DFT results

| compound | space group | method | result |
|---|---|---|---|
| CoSnSi | P21/m | MACE-MPA-0 (machine-learned potential) | conventional cell volume (Z = 2) 95.00 Å³ |
| U2Mn3Si | P63/mmc | MACE-MPA-0 (machine-learned potential) | unit-cell volume 177.7 Å³; number of atoms in the cell 12 |
| barium bismuth fluoride (BaBiF5) | C2/c, No. 15 | DFT (r2SCAN) | unit cell volume 444.1 Å³; number of formula units Z 4 |
| cesium copper selenide (CsCu3Se2) | P-3m1, No. 164 | PET-MAD-S 1.6+D3(BJ) (machine-learned potential) | unit cell volume 170.1 Å³; number of formula units Z 1; volume per atom 28.36 Å³ |
| molybdenum lead oxide (MoPb3O8) | Immm, No. 71 | DFT (r2SCAN) | conventional cell volume 340.2 Å³; number of atoms in the cell 24 |
| NaCl-type magnesium selenide | - | DFT (LDA) | unit-cell volume (8 atoms) 160.0 Å³; volume per atom 20.00 Å³ |
| intermetallic TaPd2Pt5 | I4/mmm, No. 139 | DFT (r2SCAN) | unit cell volume (16 atoms) 246.4 Å³ |
| ordered In0.5Al0.5Te | I4/mcm, No. 140 | SevenNet-l3i5 (machine-learned potential) | volume of the conventional unit cell 520.1 Å³; number of atoms in the cell 16 |